DFT results

Formula & Symmetry & Method & Elastic stiffness constant C$_{11}$ [GPa] & Elastic stiffness constant C$_{12}$ [GPa] & Elastic stiffness constant C$_{13}$ [GPa] & Elastic stiffness constant C$_{22}$ [GPa] & Elastic stiffness constant C$_{23}$ [GPa] & Elastic stiffness constant C$_{33}$ [GPa] \\
\hline
orthorhombic Co1 Pt1 Si4 Y2 & Amm2, No. 38 & DFT (r2SCAN) & 196 & 84.0 & 135 & 189 & 95.4 & 212 \\